According to r2SCAN+rVV10, non-crystalline Te₀.₇₈Ge₀.₂₂ (remark: a learned potential made the glass; this method failed its lab check; its conductivities tend to be low) has a κAF at 300 K of 0.128 W/(m K) and a thermal diffusivity κ/(ρc) at 300 K of 0.112 mm²/s.
According to r2SCAN+rVV10, monoclinic PdSiSe₃ in C2/m, No. 12 (temp. 300 K) has a κ-weighted median phonon group velocity for transport along the least conductive direction of 0.89 km/s and a median lifetime of phonons carrying heat along the worst-conducting direction of 28 ps.
At the r2SCAN+rVV10 level, monoclinic NaCu₂AuCl₈ in P2/m, No. 10 shows a V/N of 23.3 Å³ per atom.
According to r²SCAN, monoclinic Ba₃Ga₂Sn₄ in C2/m, No. 12 has a Drude plasma frequency of 1.31 eV, an rms Fermi velocity ⟨v_F²⟩^(1/2) of 4.14 ×10⁵ m/s, a product of resistivity and mean free path of 123 ×10⁻¹⁶ Ω m², a lowest free-carrier plasma energy of 1.16 eV, a largest intraband plasma frequency of 1.39 eV and an electrical resistivity times electron mean free path (ρ·λ) for transport along the best axis of 108 ×10⁻¹⁶ Ω m².